{"compound": "Co2CsAs2", "space_group": "Amm2", "method": "DFT-r2SCAN", "cell volume [Å³]": 227.4, "number of formula units Z": 2}
{"compound": "Sn2Hg2Li2Sb3As", "space_group": "Fmm2", "method": "SevenNet-l3i5 (machine-learned potential)", "cell volume [Å³]": 1176, "number of atoms in the cell": 40, "volume per atom [Å³]": 29.39}
{"compound": "BeCd3S3Te", "space_group": "P3m1", "method": "DFT-PBEsol", "cell volume [Å³]": 193.0, "number of atoms in the cell": 8, "volume per atom [Å³]": 24.13}
{"compound": "CaCu5-type Co5La", "space_group": "P6/mmm", "method": "CHGNet 0.3.0 (machine-learned potential)", "cell volume (6 atoms) [Å³]": 87.03}
{"compound": "PbY2C", "space_group": "P63/mmc", "method": "r2SCAN+rVV10", "cell volume [Å³]": 181.6, "number of atoms in the cell": 8}
{"compound": "AgLaO3", "space_group": "R-3c", "method": "r2SCAN+D3(BJ)", "cell volume (hexagonal axes) [Å³]": 400.0, "number of atoms in the cell": 30}
{"compound": "InZnPdNi", "space_group": "F-43m", "method": "DFT-r2SCAN", "cell volume (Z = 4) [Å³]": 234.7}
{"compound": "MgSiO3 post-perovskite", "space_group": "Cmcm", "method": "DFT (LDA)", "cell volume (20 atoms) [Å³]": 159.4}
{"compound": "rocksalt lanthanum monoantimonide", "space_group": "Fm-3m", "method": "DFT-PBEsol", "cell volume (8 atoms) [Å³]": 268.2}
{"compound": "MoWTaN3", "space_group": "R3", "method": "DFT-PBEsol", "cell volume (hexagonal axes) [Å³]": 184.0, "number of atoms in the cell": 18}
{"compound": "ZnMgTe2", "space_group": "Pmn21", "method": "DFT-PBEsol", "cell volume [Å³]": 244.2, "number of formula units Z": 2}
{"compound": "InPt2La2", "space_group": "P4/mbm", "method": "r2SCAN+rVV10", "cell volume [Å³]": 244.0, "number of atoms in the cell": 10, "volume per atom [Å³]": 24.40}
{"compound": "BiTiBaNaO6", "space_group": "F-43m", "method": "DFT-PBEsol", "cell volume [Å³]": 535.1, "number of atoms in the cell": 40}
{"compound": "SnNi2Ce2", "space_group": "Immm", "method": "DFT-PBE", "cell volume (10 atoms) [Å³]": 208.6}
{"compound": "theta-aluminum(III) oxide", "method": "DFT-r2SCAN", "cell volume (Z = 4) [Å³]": 187.3}
{"compound": "HfSi5C6", "space_group": "P3m1", "method": "r2SCAN+rVV10", "cell volume (Z = 1) [Å³]": 133.9}
{"compound": "BaSbAs", "space_group": "P21/m", "method": "DFT-HSE06", "cell volume [Å³]": 195.0, "number of atoms in the cell": 6}
{"compound": "Ta3Al3Bi4", "space_group": "I-43d", "method": "r2SCAN+rVV10", "cell volume [Å³]": 974.0, "number of atoms in the cell": 40, "volume per atom [Å³]": 24.35}
{"compound": "stannite AZTS", "method": "WC", "cell volume (16 atoms) [Å³]": 363.4, "volume per atom [Å³]": 22.71}
{"compound": "Zn3Pt3TiHf2", "space_group": "Cmcm", "method": "DFT-r2SCAN", "cell volume (36 atoms) [Å³]": 592.9}
{"compound": "calcium monoaluminate (CaAl2O4)", "space_group": "P21/m", "method": "DFT-r2SCAN", "cell volume (14 atoms) [Å³]": 144.6, "volume per atom [Å³]": 10.33}
{"compound": "CuTi3", "space_group": "Pm-3n", "method": "BEEF-vdW", "cell volume [Å³]": 125.4, "number of formula units Z": 2}
{"compound": "PoPBr", "space_group": "P3m1", "method": "HSE06+D3(BJ)", "cell volume [Å³]": 76.64, "number of formula units Z": 1}
{"compound": "GaRhTi6", "space_group": "Pmna", "method": "DFT-r2SCAN", "cell volume (16 atoms) [Å³]": 255.0}
{"compound": "Sn3SSeTe", "space_group": "Cm", "method": "DFT-r2SCAN", "cell volume [Å³]": 345.4, "number of atoms in the cell": 12}
{"compound": "ZrTe", "space_group": "P-6m2", "method": "DFT-r2SCAN", "cell volume (Z = 1) [Å³]": 48.53}
{"compound": "Si5Ge3SnC", "space_group": "Cm", "method": "PET-OMAD-S (machine-learned potential)", "cell volume (Z = 2) [Å³]": 392.6}
{"compound": "Al3YN4", "space_group": "Pm-3m", "method": "DFT-r2SCAN", "cell volume (Z = 1) [Å³]": 82.83}
{"compound": "InCo7", "space_group": "Fm-3m", "method": "DFT-PBEsol", "cell volume [Å³]": 367.8, "number of atoms in the cell": 32}
{"compound": "NiMn4Hf5", "space_group": "P4/mmm", "method": "DFT-r2SCAN", "cell volume (Z = 1) [Å³]": 165.9}
{"compound": "Pd3Co8", "space_group": "C2/m", "method": "DFT-PBEsol", "cell volume (22 atoms) [Å³]": 256.5, "volume per atom [Å³]": 11.66}
{"compound": "Tl2AuCrF6", "space_group": "Fm-3m", "method": "r2SCAN+U", "cell volume (40 atoms) [Å³]": 655.6}